{"formula": "MnP4O11", "sg": "P21/c", "xc": "HSE06", "highest Mn on-site moment magnitude within atom-centered spheres [μ_B]": 4.30}
{"formula": "I41/amd Mg2NF(101) on I-42d AgInS2(110)", "xc": "r2SCAN+rVV10", "work of separation [J/m²]": 1.23, "shortest distance across the interface [Å]": 2.20, "interface dipole potential [eV]": -2.40}
{"formula": "C30H22N8O2", "sg": "P-1", "xc": "r2SCAN+rVV10", "hull distance [meV atom⁻¹]": 228, "energy of cohesion [eV/atom]": 5.30, "density ρ [g/cc]": 1.49}
{"formula": "CaAl2O(BO3)2", "sg": "R-3c", "case": "interstitial H", "xc": "r2SCAN with HSE06 band edges", "trap level Et − Ev (+/-) [eV]": 4.02, "trap depth Ec − Et (+/-) [eV]": 2.56}
{"formula": "Ta12Lu4O35S", "sg": "Cm", "xc": "HSE06", "mean atomic volume [A^3/atom]": 12.3}
{"formula": "Sc2Zr5In", "sg": "Amm2", "xc": "r2SCAN", "mean interband ε″ (800–2500 nm)": 50}
{"formula": "F-43m ZnTe(110) on Pnma SnSe(100)", "xc": "r2SCAN+rVV10", "work of separation [J/m²]": 0.250, "shortest distance across the interface [Å]": 3.61, "interface dipole potential [eV]": 0.0181}
{"formula": "spinel MnFe2O4", "sg": "Fd-3m", "case": "temperature: 300, grain: 50", "xc": "Boltzmann equation in r2SCAN+U", "mean phonon Γ/ω at 300 K (r2SCAN+U BTE) [%]": 1.95, "wave-like tunneling fraction of the lattice thermal conductivity at 300 K from the Boltzmann transport equation with r2SCAN+U [%]": 3.01}
{"formula": "NiSeO4", "sg": "Cmcm", "xc": "r2SCAN+U", "magnetic moment [μB per atom]": 0.00}
{"formula": "Mn5CaBr12", "sg": "C2/m", "xc": "HSE06", "highest Mn on-site moment magnitude within atom-centered spheres [μ_B]": 4.58}
{"formula": "Y4Ru3Ga", "sg": "P4/mmm", "xc": "r2SCAN", "plasma frequency [eV]": 4.87, "square root of the mean-square Fermi velocity [×10⁵ m/s]": 5.70, "electrical resistivity times electron MFP [×10⁻¹⁶ Ω m²]": 12.5, "plasma frequency along the direction where it is lowest [eV]": 4.74, "maximum plasma frequency [eV]": 5.12, "best-axis ρλ [×10⁻¹⁶ Ω m²]": 11.9}
{"formula": "Ga7Pt2Y3", "sg": "Cmmm", "xc": "r2SCAN", "CIE L*": 81, "a*": -1, "b* (CIELAB color)": 6, "C* value in CIELAB color space": 6}
{"formula": "ZnPd9Ta2", "sg": "P4/mmm", "xc": "r2SCAN", "C11 [GPa]": 292, "C12 [GPa]": 163, "C13 [GPa]": 158, "C33 [GPa]": 275, "C44 [GPa]": 108, "C66 [GPa]": 114}
{"formula": "AlInAg2S2Se2", "sg": "P1", "xc": "r2SCAN", "wavenumber of the lowest-lying optical phonon at the Brillouin zone centre (negative if imaginary) [1/cm]": 29.05}
{"formula": "Sn4Pd3NiBa2", "sg": "P-4m2", "xc": "r2SCAN", "R(450 nm) [%]": 41, "R(550 nm) [%]": 57, "R(633 nm) [%]": 60, "R(650 nm) [%]": 62}
{"formula": "SnNiRhLaSb (100) surface", "sg": "P4/nmm", "case": "d_slab = 6.6 Å", "xc": "r2SCAN", "remark": "doubtful", "DOS within ~0.2 eV of EF [states/eV per atom]": 0.687}
{"formula": "Sc6TeSe2S3", "sg": "C2/m", "xc": "r2SCAN", "C44 [GPa]": 81.2, "C55 [GPa]": 50.0, "C66 [GPa]": 33.9, "C15 [GPa]": 15.9, "C25 [GPa]": -4.4, "C35 [GPa]": -14.9}
{"formula": "KTl2InBr4", "sg": "P2/m", "case": "-1.6% biaxial strain in the (100) plane", "xc": "r2SCAN", "mean clamped-ion dielectric constant": 4.237, "isotropically averaged refractive index n(λ → ∞)": 2.058}
{"formula": "Zn3Mg3S2Te4", "sg": "P1", "xc": "r2SCAN+rVV10", "electron effective mass m* [m_0]": 0.19}
{"formula": "Sr2MgZn7", "sg": "P-4m2", "xc": "r2SCAN", "interband part of Im ε(ω) at a photon energy of 0.5 eV": 69, "interband part of Im ε(ω) at a photon energy of 0.75 eV": 40, "interband part of Im ε(ω) at a photon energy of 1 eV": 25, "interband part of Im ε(ω) at a photon energy of 1.25 eV": 19, "interband part of Im ε(ω) at a photon energy of 1.5 eV": 20, "interband part of Im ε(ω) at a photon energy of 2 eV": 10}
{"formula": "Tl2Cu2PuS4", "sg": "C2/m", "xc": "r2SCAN", "hole effective mass along [010] [m_0]": 0.82, "mh at 7° to [100] [m_0]": 5.3, "effective mass of holes at 7° to the ab-plane normal [m_0]": 16}
{"formula": "Al2Ni2Pd2TiHf", "sg": "Pmn21", "case": "2/2 superlattice", "xc": "TM", "remark": "doubtful: it includes the strain energy of another functional's geometry", "formation energy from the elements [eV/atom]": -0.64}
{"formula": "Al4YSr", "sg": "F-43m", "case": "under biaxial strain of +1% in the (110) plane", "xc": "LDA", "mean atomic volume [A^3/atom]": 20.9}
{"formula": "NaCdP", "sg": "P-6m2", "xc": "LDA", "wavenumber of the lowest-lying optical phonon at the Brillouin zone centre (negative if imaginary) [1/cm]": 52.44}
{"formula": "NaBaFeCmO6", "sg": "F-43m", "xc": "r2SCAN+U", "dNN(Fe–O) [Å]": 1.96, "Cm–O nearest-neighbor distance [Å]": 2.10, "dNN(Ba–O) [Å]": 2.87, "dNN(Na–O) [Å]": 2.87}
{"formula": "CdCu2SiTe2S2", "sg": "C2", "xc": "r2SCAN", "principal EFG component Vzz at the Cu site [×10²¹ V/m²]": -1.97, "electric field gradient asymmetry η at the copper nucleus": 0.54, "unsigned quadrupole coupling constant (QCC) of Cu [MHz]": 10.5, "highest Cu NQR frequency [MHz]": 5.49, "principal EFG component Vzz at the Cd site [×10²¹ V/m²]": 5.22, "electric field gradient asymmetry η at the cadmium nucleus": 0.15}
{"formula": "Cu5In2S7", "sg": "C2", "xc": "r2SCAN", "mean atomic volume [A^3/atom]": 19.4}
{"formula": "La2C", "sg": "R-3m", "xc": "r2SCAN", "mean atomic volume [A^3/atom]": 28.2}
{"formula": "B4C (boron carbide)", "sg": "Cm", "xc": "vdW-DF-cx", "shear modulus (isotropic average) [GPa]": 195, "E (polycrystalline average) [GPa]": 459, "effective isotropic Poisson ratio": 0.178, "experiment": "B4C (B4C type, R-3m): Poisson's ratio = 0.207; B4C (R-3m): shear modulus = 188 GPa (ceramic, hot-pressed, 99.6% dense, resonance frequency), Young's modulus = 445 GPa (298 K, average of two sources)"}
{"formula": "Hg5PbS2Te4", "sg": "P3m1", "xc": "N12", "remark": "without LO-TO splitting", "highest optical phonon frequency at Γ [1/cm]": 239}
{"formula": "PtCo4", "sg": "I4/m", "xc": "r2SCAN", "DOS(EF) [per eV per atom]": 0.92}
{"formula": "w-BN", "sg": "P63mc", "xc": "r2SCAN", "phonon cutoff frequency [1/cm]": 1300, "highest zone-centre LO frequency [1/cm]": 1300, "centroid of the phonon DOS [1/cm]": 854, "Debye temperature ΘD based on the mean phonon frequency ⟨ω⟩ [K]": 1638, "max. phononic bandgap width [1/cm]": 0, "E_ZPE [meV atom⁻¹]": 158.8, "experiment": "Debye temperature = 1400 K (wurtzite, 300 K); BN (cubic, F-43m): zone-centre LO phonon = 1305 cm⁻¹ (polycrystal, Raman scattering)"}